compound & symmetry & system & method & result & observed \\
\hline
Ar(100) on an AgInO₂(01-12) substrate & - & - & r2SCAN+rVV10 with HSE06 band edges & valence offset (film less substrate) -4.99 eV; conduction offset (film less substrate) 3.81 eV & - \\
Ga₃Ru₄Mn & #166 & at the lattice parameters of MnCo₄Ga₃ & HSE03 & density of states within about 0.2 eV of the Fermi level 0.615 states/eV per atom; spin polarisation near the Fermi level 59.13 %; largest spin moment on one atom 3.788 μB & - \\
IrLaSi & #198 & - & r2SCAN meta-GGA & nearest neighbours (Ir–Si) 2.33 Å; nearest neighbours (La–Ir) 3.14 Å & - \\
hexagonal LaH₃O₃(0001) slab & #176 & 3.8 Å thick film & HSE06 hybrid DFT & distance between the film's outermost nuclei 4.073 Å; shortest distance between two atoms 0.956 Å & - \\
BiRuSe & P21/c & - & r2SCAN meta-GGA & elastic constant (C11) 213 GPa; elastic constant (C12) 69.3 GPa; elastic constant (C13) 64.4 GPa; elastic constant (C22) 250 GPa; elastic constant (C23) 56.9 GPa; elastic constant (C33) 218 GPa & - \\
SnRuSbO6 & P42nm & at 600 K & r2SCAN meta-GGA & cubic forces at classical thermal displacements percent of harmonic 19; four phonon percent of heat carrying phonons scattering 7; tunnelling percent of conductivity 4 & - \\
wurtzite BeTe & - & - & r2SCAN meta-GGA & energy above hull 6 meV/atom; cohesive energy 3.49 eV/atom; density 5.01 g/cm³; formation energy with spin-orbit coupling -0.447 eV/atom & BeTe (F-43m): cohesive energy = 661 kJ/mol (heats of formation); BeTe (zincblende, F-43m): density = 5.09 g/cm³ (calculated (X-ray) density) \\
Ca2LaPd2 & P21/m & - & r2SCAN meta-GGA & mean Bader basin volume (Ca) 17.2 Å³; mean Bader basin volume (La) 29.0 Å³; mean Bader basin volume (Pd) 39.3 Å³ & - \\
MnFeZrGe2 & I-4m2 & at 6 GPa & DFT (PBEsol) & lattice constant a 3.706 Å; lattice constant c 10.44 Å; density 8.041 g/cm³; mean distance to the nearest neighbour 2.441 Å; shortest distance from Mn to its first shell of neighbours 2.331 Å; longest distance from Mn to its first shell of neighbours 2.621 Å & - \\
Pd₂TaP₂ & #164 & - & HSEsol & volume 15.2 Å³ per atom & - \\
SrAg2In2 & I4/mmm & - & r2SCAN meta-GGA & mean Bader charge (Sr) 1.44 e; mean Bader charge (Ag) -0.60 e; mean Bader charge (In) -0.13 e & - \\
TcLi₄H₅ & #87 & - & r2SCAN meta-GGA & electron mass (in the ab plane) 6.7 m_e; electron mass (along c) 0.31 m_e & - \\